First-principles data

When GaAsO4 [Cmmm] is calculated with harmonic phonons in HSE06 (as a correction to r²SCAN's), the upper edge divided by lower edge of the lowest-frequency gap in the HSE06 phonon spectrum (set to 1 without a gap) is 1, the harmonic ZPVE at the HSE06 level is 82.7 meV/atom, the vibrational contribution to the entropy at T = 298 K at the HSE06 level is 87.0 J/(mol K) and the harmonic vibrational specific heat Cv at T = 298 K calculated with HSE06 is 102.0 J/(mol K). Experimentally, GaAsO4 (P3121) has a heat capacity of 118.26 J/(mol K) (298 K).